Simulation summary

With r²SCAN, we obtain for Cu₂MgSiSe₂S₂ [C2] (at 300 K) a cubic forces at classical thermal displacements percent of harmonic of 20, a four phonon percent of heat carrying phonons scattering of 12 and a tunnelling percent of conductivity of 2.
With r2SCAN+U, we obtain for lithium iron(III) pyrophosphate [P2₁] (at 300 K) a cubic forces at classical thermal displacements percent of harmonic of 13, a four phonon percent of heat carrying phonons scattering of 16 and a tunnelling percent of conductivity of 8.
Calculations on HfSnO₃ [R-3] (at 300 K) with r2SCAN+rVV10 yield a cubic forces at classical thermal displacements percent of harmonic of 16, a four phonon percent of heat carrying phonons scattering of 5 and a tunnelling percent of conductivity of 1.
Calculations on CaFeSn(PO₄)₃ [R3c] (at 300 K) with r2SCAN+U yield a cubic forces at classical thermal displacements percent of harmonic of 13.
Calculations on Lu₄Zr₃O₁₂ [P1] (at 300 K) with r²SCAN yield a cubic forces at classical thermal displacements percent of harmonic of 14, a four phonon percent of heat carrying phonons scattering of 11 and a tunnelling percent of conductivity of 17.
With r²SCAN, we obtain for α-AgF2 [Pbca] (at 300 K) a cubic forces at classical thermal displacements percent of harmonic of 25, a four phonon percent of heat carrying phonons scattering of 14 and a tunnelling percent of conductivity of 10.
Calculations on Rb₂Li₂GeO₄ [P-1] (at 300 K) with r²SCAN yield a cubic forces at classical thermal displacements percent of harmonic of 20, a four phonon percent of heat carrying phonons scattering of 16 and a tunnelling percent of conductivity of 24.
Calculations on Nd₃AgSiSe₇ [P6₃] (at 600 K) with r2SCAN+rVV10 yield a cubic forces at classical thermal displacements percent of harmonic of 24, a four phonon percent of heat carrying phonons scattering of 12 and a tunnelling percent of conductivity of 25.
Calculations on Ag2PdPt3S8 [P2/m] (at 600 K) with r²SCAN yield a cubic forces at classical thermal displacements percent of harmonic of 21, a four phonon percent of heat carrying phonons scattering of 17 and a tunnelling percent of conductivity of 9.
Calculations on CaB₂C₆ [Fmm2] (at 300 K) with r²SCAN yield a cubic forces at classical thermal displacements percent of harmonic of 9, a four phonon percent of heat carrying phonons scattering of 4 and a tunnelling percent of conductivity of 1.
Calculations on TlSbO₂ [C2/c] (at 300 K) with r2SCAN+rVV10 yield a cubic forces at classical thermal displacements percent of harmonic of 17, a four phonon percent of heat carrying phonons scattering of 13 and a tunnelling percent of conductivity of 6.
With r2SCAN+rVV10, we obtain for Ba4BiSbO [I4mm] (at 300 K) a cubic forces at classical thermal displacements percent of harmonic of 19, a four phonon percent of heat carrying phonons scattering of 10 and a tunnelling percent of conductivity of 7.
Calculations on Cu₂Al₂Te₃S [C2] (at 300 K) with r2SCAN+rVV10 yield a cubic forces at classical thermal displacements percent of harmonic of 20, a four phonon percent of heat carrying phonons scattering of 14 and a tunnelling percent of conductivity of 1.
With r²SCAN, we obtain for CrB-type zirconium monosilicide (at 300 K) a cubic forces at classical thermal displacements percent of harmonic of 12, a four phonon percent of heat carrying phonons scattering of 2 and a tunnelling percent of conductivity of 0.00.
Calculations on Ba₄ZrO₆ [R-3c] (at 300 K) with r²SCAN yield a cubic forces at classical thermal displacements percent of harmonic of 16, a four phonon percent of heat carrying phonons scattering of 9 and a tunnelling percent of conductivity of 19.
Calculations on A15 Mo₃Sn (at 600 K) with r²SCAN yield a cubic forces at classical thermal displacements percent of harmonic of 16, a four phonon percent of heat carrying phonons scattering of 7 and a tunnelling percent of conductivity of 4.